Calculated properties

Task: estimate the r²SCAN result for monoclinic Y$_4$Ir$_2$In$_5$ [P2/m].
Answer: bandwidth of hyperbolic dispersion 0.00 eV and average interband ε₂ between 800 and 2500 nm 44

Task: estimate the r²SCAN result for SrAu3Sn2 [C2/m].
Answer: bandwidth of hyperbolic dispersion 0.00 eV and average interband ε₂ between 800 and 2500 nm 41

Q: What does r²SCAN give for orthorhombic CaMg$_5$Ag$_2$ [Immm]?
A: The bandwidth of hyperbolic dispersion is 0.00 eV and the average interband ε₂ between 800 and 2500 nm is 39.

Task: estimate the r²SCAN result for rhombohedral ScPd$_2$In$_2$ [R$\bar{3}$m].
Answer: bandwidth of hyperbolic dispersion 0.00 eV and average interband ε₂ between 800 and 2500 nm 33

Q: What does r²SCAN give for orthorhombic Y$_2$AgSe [Cmcm]?
A: The bandwidth of hyperbolic dispersion is 0.00 eV and the average interband ε₂ between 800 and 2500 nm is 32.

Q: What does r²SCAN give for rhombohedral CaNiPd$_2$Ga$_4$ [R$\bar{3}$m]?
A: The bandwidth of hyperbolic dispersion is 0.00 eV and the average interband ε₂ between 800 and 2500 nm is 30.

Q: What does r²SCAN give for hexagonal YAu$_2$Al [P6$_3$/mmc]?
A: The bandwidth of hyperbolic dispersion is 0.00 eV and the average interband ε₂ between 800 and 2500 nm is 35.

Q: What does r²SCAN give for tetragonal Sc$_3$Mg$_2$Zr [P4/mmm]?
A: The bandwidth of hyperbolic dispersion is 0.00 eV and the average interband ε₂ between 800 and 2500 nm is 37.

Task: estimate the r²SCAN result for rhombohedral Sc$_8$As$_3$Se$_4$S [R$\bar{3}$m].
Answer: bandwidth of hyperbolic dispersion 0.00 eV and average interband ε₂ between 800 and 2500 nm 7.6

Q: What does r²SCAN give for tetragonal Ta$_{14}$WMo [P4/mmm]?
A: The bandwidth of hyperbolic dispersion is 0.00 eV and the average interband ε₂ between 800 and 2500 nm is 12.

Q: What does r²SCAN give for orthorhombic La$_2$PdAg [Amm2]?
A: The bandwidth of hyperbolic dispersion is 0.00 eV and the average interband ε₂ between 800 and 2500 nm is 30.

Task: estimate the r²SCAN result for orthorhombic Sr$_3$Mg$_4$Ga$_4$ [Immm].
Answer: bandwidth of hyperbolic dispersion 0.00 eV and average interband ε₂ between 800 and 2500 nm 27